| crystal | symmetry | system | theory | thermoelectric power at 600 K and a carrier density of 1e+18 cm⁻³ [μV K⁻¹] | thermoelectric power at 600 K and a carrier density of 1e+19 cm⁻³ [μV K⁻¹] | thermoelectric power at 600 K and a carrier density of 1e+20 cm⁻³ [μV K⁻¹] | thermoelectric power at 600 K and a carrier density of 1e+21 cm⁻³ [μV K⁻¹] |
|---|---|---|---|---|---|---|---|
| CuSrSeF | P4/nmm, #129 | positive charge carriers (holes) | HSE06 + spin-orbit coupling | 655 | 458 | 267 | 107 |
| Rb2N3I | P4/mbm, #127 | conduction-band electrons | HSE06 + spin-orbit coupling | -578 | -380 | -190 | -54 |